First-principles data

| compound | method | remark | φ_Bp [eV] |
|---|---|---|---|
| ZrO₂ covered by crystalline AlTi, interfacial oxygen 2 nm⁻² | r2SCAN with HSE06 band edges | a learned potential made the glass; doubtful | 4.105 |